First-principles data

Formula	Symmetry	Method	σ<sub>SH</sub> (r2SCAN, spin ∥ spin current) [ħ/e S/cm]	Intrinsic spin Hall conductivity calculated with r²SCAN [ħ/e S/cm]
Nb<sub>2</sub>HfScC<sub>4</sub>	R3m	r²SCAN, intrinsic part, bands filled at 300 K	73	-89
HfGeTe	P4/nmm	r²SCAN, intrinsic part, bands filled at 300 K	54	-242
CuNiZr<sub>4</sub>	I422	r²SCAN, intrinsic part, bands filled at 300 K	101	184